Calculated properties

Calculations on S₄SiTe₄V₄ (space group F-43m) with r2SCAN yield a vibrational entropy (50 K) of 40 J/(mol K), a vibrational entropy (100 K) of 130 J/(mol K), a vibrational entropy (200 K) of 285 J/(mol K), a vibrational entropy (298 K) of 396 J/(mol K), a vibrational entropy (600 K) of 611 J/(mol K) and a vibrational entropy (1000 K) of 774 J/(mol K).

With r2SCAN, we obtain for Li₄SrN₂ (lithium strontium nitride) (space group I4₁/amd) a vibrational entropy (50 K) of 7.0 J/(mol K), a vibrational entropy (100 K) of 26.6 J/(mol K), a vibrational entropy (200 K) of 79.1 J/(mol K), a vibrational entropy (298 K) of 126.7 J/(mol K), a vibrational entropy (600 K) of 231.7 J/(mol K) and a vibrational entropy (1000 K) of 316.4 J/(mol K).

With r2SCAN+U, we obtain for MgFeRhO₄ (magnesium iron rhodium oxide) (space group P4₁22) a vibrational entropy (50 K) of 4.2 J/(mol K), a vibrational entropy (100 K) of 21.0 J/(mol K), a vibrational entropy (200 K) of 67.2 J/(mol K), a vibrational entropy (298 K) of 113.4 J/(mol K), a vibrational entropy (600 K) of 216.3 J/(mol K) and a vibrational entropy (1000 K) of 301.0 J/(mol K).

Calculations on GeS (space group P3m1) with r2SCAN+rVV10 yield a vibrational entropy (50 K) of 10.0 J/(mol K), a vibrational entropy (100 K) of 25.2 J/(mol K), a vibrational entropy (200 K) of 50.0 J/(mol K), a vibrational entropy (298 K) of 67.4 J/(mol K), a vibrational entropy (600 K) of 100.8 J/(mol K) and a vibrational entropy (1000 K) of 125.8 J/(mol K). In the lab, GeS (Pnma) shows a standard entropy of 17 cal/(mol K) (298.15 K).